Simulation summary

CuAlO2, doped with 10^20.58 cm⁻³ Mg, grown at 1100 °C with anion share 0.6 and copper share 1 and 10^−0.5 bar of hydrogen, annealed at 550 °C
functional: HSE06 defect energies in mass-action equilibrium
remark: hydrogen from H2 or its compound with the anion, whichever gives it the lower chemical potential
log10 of the holes per cm³: 18.14
log10 of the compensating charge per cm³: 14.58

Ge:Ga,Sn grown at 900 °C with [Ga] = 10^19.92 cm⁻³ and [Sn] = 10^20 cm⁻³
functional: VASP (PBEsol)
log10 of the holes per cm³: 19.92
acceptor level: 0.00790 eV